{"formula": "monoclinic LaCuSe2", "sg": "P21/c, no. 14", "xc": "r²SCAN+rVV10", "energy of formation [eV per atom]": -1.50}
{"formula": "orthorhombic CaLa2Se4", "sg": "Cmcm, no. 63", "xc": "r²SCAN+rVV10", "energy above hull [meV/atom]": 113, "cohesive energy [eV/atom]": 5.31, "density [g/cm³]": 5.00}
{"formula": "4H-SiC", "case": "nearest-neighbor Al_Si–C_i pair", "xc": "HSE", "transition level above valence band (+3/+1) [eV]": 0.13, "transition level below conduction band (+3/+1) [eV]": 3.01, "transition level above valence band (+1/0) [eV]": 1.50, "transition level below conduction band (+1/0) [eV]": 1.64, "transition level above valence band (0/-1) [eV]": 2.03, "transition level below conduction band (0/-1) [eV]": 1.11}
{"formula": "orthorhombic PtZn3", "sg": "Pmmn, no. 59", "xc": "r²SCAN+SOC", "density of states within about 0.2 eV of the Fermi level [states/eV per atom]": 0.264}
{"formula": "Mo2CoPt", "sg": "Pmm2", "xc": "r²SCAN", "resistivity times mean free path along worst axis [×10⁻¹⁶ Ω m²]": 16.7}
{"formula": "monoclinic Li3TiV3O8", "sg": "C2/m, no. 12", "xc": "r²SCAN+U", "electron mass (at 2° from [10−1]) [m_e]": 1.7, "electron mass (along b) [m_e]": 1.7, "electron mass (at 22° from the normal to the ab plane) [m_e]": 4.2}
{"formula": "Pt2Ag5H4", "sg": "Cmmm", "xc": "r²SCAN+D4", "energy of formation [eV per atom]": 0.00}
{"formula": "rhombohedral MgPd4Sn2", "sg": "R-3m, no. 166", "case": "Pt_Pd center (5-fold site), 1 in 16", "xc": "r²SCAN", "lattice constant a [Å]": 4.462, "lattice constant c [Å]": 21.89, "mean distance from the doped site to its 5 nearest neighbours [Å]": 2.693, "change in volume per atom [%]": 0.029}
{"formula": "cubic Ba4LaTa3O12", "sg": "Im-3m, no. 229", "xc": "r²SCAN", "colour CIELAB (L*)": 24, "colour CIELAB (a*)": -3, "colour CIELAB (b*)": -19, "colour CIELAB (C*)": 19}
{"formula": "orthorhombic LaNiZn2Al", "sg": "Imm2, no. 44", "xc": "r²SCAN", "resistivity times mean free path along worst axis [×10⁻¹⁶ Ω m²]": 16.7}
{"formula": "GaP", "sg": "P42/mnm", "xc": "r²SCAN", "highest phonon frequency [cm-1]": 414, "highest longitudinal phonon frequency at gamma [cm-1]": 414, "mean phonon frequency [cm-1]": 245, "Debye temperature of the mean phonon frequency [K]": 469, "widest phonon gap [cm-1]": 31, "zero point energy [meV/atom]": 45.5, "observed": "GaP (cubic, F-43m): Debye temperature 445 K (300 K); GaP (zincblende, F-43m): zone-centre LO phonon 403 cm⁻¹ (Raman)"}
{"formula": "tetragonal Ba3Y2S6", "sg": "I4/mmm, no. 139", "xc": "DFT-LDA", "remark": "without LO-TO splitting", "top optical phonon [cm⁻¹]": 380}
{"formula": "2H delafossite CuAlO2", "case": "-3.6% biaxial strain in the (11-20) plane", "xc": "r²SCANh", "theoretical band gap [eV]": 3.38}
{"formula": "cubic TiAuIn", "sg": "F-43m, no. 216", "case": "at 600 K", "xc": "r²SCAN", "cubic forces at classical thermal displacements percent of harmonic": 24, "four phonon percent of heat carrying phonons scattering": 12, "tunnelling percent of conductivity": 1}
{"formula": "Bi2Te3", "sg": "C2/m", "xc": "HSE06+SOC", "undoped Seebeck coefficient (300 K) [μV/K]": -58, "undoped Seebeck coefficient (600 K) [μV/K]": -53, "undoped Seebeck coefficient (900 K) [μV/K]": -40}
{"formula": "BaPdMoO6", "sg": "P312", "case": "at 300 K", "xc": "r²SCAN", "frequency below which heat is carried (50%) [cm-1]": 54, "frequency below which heat is carried (90%) [cm-1]": 234}
{"formula": "orthorhombic Ge3AsTe4", "sg": "Imm2, no. 44", "xc": "r²SCAN+rVV10", "absorption of a small sphere in water (400 to 700 nm) [μm²/μm³]": 6.6, "absorption of a small sphere in water (700 to 1350 nm) [μm²/μm³]": 1.8}
{"formula": "triclinic (C4H4N2)(C4H4O4)", "sg": "P-1, no. 2", "xc": "r²SCAN+rVV10", "energy above hull [meV/atom]": 248, "cohesive energy [eV/atom]": 4.98, "density [g/cm³]": 1.62}
{"formula": "triclinic LiGeTe2", "sg": "P-1, no. 2", "xc": "r²SCAN+rVV10", "bulk modulus [GPa]": 22}
{"formula": "Au(100) [Fm-3m] on a BaWO4(001) [I41/a] substrate", "xc": "r²SCAN+rVV10", "remark": "this method failed a lab check: work of separation", "work of separation [J/m²]": 0.534}
{"formula": "tetragonal MnTaMoO6", "sg": "P42nm, no. 102", "xc": "r²SCAN+U", "highest phonon frequency [cm-1]": 847, "mean phonon frequency [cm-1]": 358, "Debye temperature of the mean phonon frequency [K]": 686, "widest phonon gap [cm-1]": 35, "zero point energy [meV/atom]": 66.5, "isochoric specific heat at 298 K [J/(g K)]": 0.402}
{"formula": "tetragonal La2YInN", "sg": "P4/mmm, no. 123", "xc": "GGA-PBEsol", "bulk modulus [GPa]": 78}
{"formula": "orthorhombic Ba(ClO4)2", "sg": "Fddd, no. 70", "xc": "r²SCAN", "elastic constant (C11) [GPa]": 72.4, "elastic constant (C12) [GPa]": 25.9, "elastic constant (C13) [GPa]": 23.8, "elastic constant (C22) [GPa]": 77.5, "elastic constant (C23) [GPa]": 25.7, "elastic constant (C33) [GPa]": 63.2}
{"formula": "NiSb2(101) [Pnnm] on a NaF(100) [Fm-3m] substrate", "xc": "r²SCAN+rVV10", "shortest distance across [Å]": 3.10, "interface dipole [eV]": 0.49}
{"formula": "tetragonal Sr2TiPt4Ge3", "sg": "P-4m2, no. 115", "xc": "r²SCAN", "quadrupole coupling size (Ti) [MHz]": 5.46, "highest NQR line (Ti) [MHz]": 1.17}
{"formula": "tetragonal RbK2O(NO2)", "sg": "I4cm, no. 108", "xc": "r²SCAN", "energy above hull [meV/atom]": 35, "cohesive energy [eV/atom]": 3.30, "density [g/cm³]": 2.63}
{"formula": "LaAg2Bi2", "sg": "Cmcm", "xc": "r²SCAN+rVV10", "unscreened plasma energy of free electrons [eV]": 4.34, "least unscreened plasma energy over polarisations [eV]": 1.92, "lowest plasmon [eV]": 11.45, "sunlight absorbed by an opaque piece [%]": 43, "daylight through a 10 nm film [%]": 25, "width of hyperbolic range [eV]": 0.00}
{"formula": "johachidolite (CaAlB3O7)", "case": "at 300 K", "xc": "r²SCAN", "median free path (heat carriers) [nm]": 21, "median speed (heat carriers) [km/s]": 4.9, "median lifetime (heat carriers) [ps]": 4.5}
{"formula": "trigonal TaWC", "sg": "P3m1, no. 156", "xc": "r²SCAN", "energy of formation [eV per atom]": -0.36}
{"formula": "normal spinel Mg2TiO4", "sg": "Fd-3m", "case": "Li on Mg's site", "xc": "r²SCAN with HSE06 band edges", "remark": "further charges may be stable", "transition level above valence band (0/-1) [eV]": 1.31, "transition level below conduction band (0/-1) [eV]": 4.99}
{"formula": "Ba2ZrS4(110) [I4/mmm] on a RbSmO2(10-14) [R-3m] substrate", "xc": "r²SCAN+rVV10 with HSE06 band edges", "remark": "4f levels left out", "valence offset (film less substrate) [eV]": 1.03, "conduction offset (film less substrate) [eV]": -2.49}
{"formula": "trigonal GaSiAsS", "sg": "P3m1, no. 156", "case": "at 300 K", "xc": "r²SCAN+rVV10", "median speed (heat carriers along the best direction) [km/s]": 2.3, "median lifetime (heat carriers along the best direction) [ps]": 40}